Computed values

Be1 Hg1 Se2 (Pna21), Pm_Hg defect, under the most favorable growth conditions for the defect
functional: r2SCAN with HSE06 band edges
formation energy with Fermi level at valence band top (charge +1): 0.31 eV
formation energy with Fermi level at valence band top (charge -1): 3.90 eV

Be2 S4 Se1 Zn3 (I-4m2)
functional: HSE06 hybrid DFT
computed smallest direct gap: 3.925 eV

Hf1 N1 Zr2 (C2), uniaxial ε_[100] = +1%, ε⊥ = 0
functional: MACE-MPA-0 (machine-learned potential)
remark: without LO-TO splitting
highest zone-center phonon: 465 cm⁻¹

In3W2Se7 (P-6), (0001) surface
functional: r2SCAN+rVV10
surface energy: 0.13 J/m²

orthorhombic perovskite NaCoF3
functional: r2SCAN+U
mean phonon frequency (Na): 183 cm-1
mean phonon frequency (Co): 225 cm-1
mean phonon frequency (F): 270 cm-1

As1 P3 Sc8 Se4 (R-3m)
functional: r2SCAN meta-GGA
formation energy: -1.83 eV per atom

ε-Zn(OH)2
functional: r2SCAN meta-GGA
electron mass (along b): 0.43 m_e
electron mass (along a): 0.44 m_e
electron mass (along c): 0.45 m_e

pseudobrookite Ga2TiO5, mobile holes (h⁺)
functional: r2SCAN+SOC
Seebeck coefficient at 900 K (doping 1e+18 per cm³): 804 μV/K
Seebeck coefficient at 900 K (doping 1e+19 per cm³): 606 μV/K
Seebeck coefficient at 900 K (doping 1e+20 per cm³): 409 μV/K
Seebeck coefficient at 900 K (doping 1e+21 per cm³): 219 μV/K